Calculated properties

Sc₂Ni₂Cu (space group Immm, No. 71) / DFT (r2SCAN) / imaginary part of the dielectric constant due to interband transitions at 3 eV 13 / imaginary part of the dielectric constant due to interband transitions at 5 eV 6.7